Computed values

r²SCAN+rVV10 predicts that Fe4Se3Br2 in P4 has a magnetic moment of 0.00 μB/formula unit.